First-principles data

Ga$_3$Co$_4$Mg in P4/mmm; MACE-MPA-0 (machine-learned potential); unit-cell volume: 98.64 Å³; number of atoms in the cell: 8